Computed values

## PbLiCsBr4 [P21/m]
r2SCAN+rVV10 results
band centre from the valence band top (filled shells, Br 4p): -1.32 eV

## CrCoO3 [R-3], temperature: 300
r²SCAN results
share of the heat-carrying phonons' scattering that is by four-phonon collisions at 300 K by the Boltzmann equation in r2SCAN: 1.5 %
free path beyond which half of the heat is carried at 300 K by the Boltzmann equation in r2SCAN: 121.3 nm

## I4/mcm BaTe2(101) on Pbam PbZrO3(011)
r2SCAN+rVV10 results
work of separation: 0.96 J/m²
shortest distance across: 2.46 Å
interface dipole: -0.90 eV

## AlPdTa [I4mm]
r²SCAN results
states at Fermi level with spin-orbit coupling: 0.36 per eV per atom

## AlBiO3 [Pcca], p-type carriers
r2SCAN+SOC results
highest power factor over relaxation time (300 K): 12 ×10¹⁰ W/(m K² s)
highest power factor over relaxation time (600 K): 29 ×10¹⁰ W/(m K² s)
highest power factor over relaxation time (900 K): 40 ×10¹⁰ W/(m K² s)

## Tl2Mn(H2P2O7)2·2H2O [P-1]
r2SCAN+U results
rms displacement along one axis at 298 K (Tl): 0.186 Å
rms displacement along one axis at 298 K (Mn): 0.128 Å
rms displacement along one axis at 298 K (H): 0.185 Å
rms displacement along one axis at 298 K (P): 0.124 Å
rms displacement along one axis at 298 K (O): 0.155 Å

## YRuIrB2 [I-4m2]
r²SCAN results
bulk modulus: 132 GPa

## SnTeSe4 [P2/m]
HSE06+SOC results
undoped conductivity over relaxation time (third, 300 K): 0.021 ×10¹⁸ per Ω m s
undoped conductivity over relaxation time (third, 600 K): 0.55 ×10¹⁸ per Ω m s
undoped conductivity over relaxation time (third, 900 K): 2.0 ×10¹⁸ per Ω m s

## LiN3 [C2/m]
r2SCAN+rVV10 results
formation energy: -0.21 eV per atom
experiment: formation enthalpy = 2.6 kcal/mol (298 K)

## RhNb3 [Pm-3n]
GGA-PBEsol results
resistivity at 300 K: 50.2 μΩ cm

## CdHgGeSe4 [I-4]
r2SCAN+rVV10 shifted to the HSE06 gap results
refractive index at long wavelengths: 2.82
electronic permittivity: 7.96
refractive index at 589 nm: 3.20
birefringence at long wavelengths: 0.034
birefringence at 589 nm: 0.022
onset of direct absorption at 1 per μm: 1.65 eV

## Sr5P3H [P63/mcm]
r2SCAN+rVV10 results
distance to the next valence band: 0.98 eV

## Sr4Li [I4/mmm]
r²SCAN results
strain at the best match to diamond(001) that keeps its symmetry: 16.0 %
smallest cell that fits diamond(001) within 2%: 165 Å²
strain at the best simple match to diamond(001) that keeps its symmetry: 16.0 %
strain at the best simple match to diamond(001): 16.0 %

## RuCu3Ga5 [I-4m2]
TPSS results
density of states within about 0.2 eV of the Fermi level: 0.443 states/eV per atom

## skutterudite Co2Ge3S3 [R-3], Br_{S}, 18f site at (0.05, 0.45, 0.1), most favorable growth conditions for the defect
r2SCAN with HSE06 band edges results
remark: further charges may be stable
formation energy with Fermi level in mid gap: 1.80 eV

## CoFeYSi2 [I-4m2]
r²SCAN results
plasma frequency: 4.13 eV
rms Fermi velocity: 4.80 ×10⁵ m/s
resistivity times mean free path: 14.1 ×10⁻¹⁶ Ω m²
lowest plasma frequency: 3.71 eV
highest plasma frequency: 4.87 eV
resistivity times mean free path along best axis: 10.4 ×10⁻¹⁶ Ω m²

## HgCuAgGeSe4 [I-4], Cd_{Hg}, 1 of 4 replaced
r2SCAN+rVV10+SOC results
remark: doubtful: it includes the strain energy of another functional's geometry
substitution energy: -0.88 eV

## BaFePO4F2 [P21/c]
r2SCAN+U results
volume: 13.1 Å³ per atom

## SnPdRhHf [F-43m], at the lattice parameters of HfRhNiSn
HSE results
lowest optical phonon at the zone centre (negative if imaginary): 86.04 cm⁻¹

## RuPuSb [P-62m]
r²SCAN results
net spin moment (with spin-orbit coupling): 4.34 μB per formula unit

## IrRuMg4Ge2 [P-6m2], 193Ir Mössbauer parameters
r²SCAN results
isomer shift against Ir metal (Ir): 0.40 mm/s

## NiBaGe3 [Cmcm]
r²SCAN results
elastic constant (C44): 55.7 GPa
elastic constant (C55): 28.3 GPa
elastic constant (C66): 48.8 GPa

## Ta2Rh2InSb [I-42d]
r²SCAN results
gap slope with pressure: 1.5 meV/GPa
theoretical gap slope with log volume: -0.27 eV
theoretical least direct gap slope with log volume: -0.27 eV
hydrostatic bulk modulus: 178 GPa

## CoY2B10 [Pbam]
r²SCAN results
reflectance (450 nm): 39 %
reflectance (550 nm): 38 %
reflectance (633 nm): 38 %
reflectance (650 nm): 38 %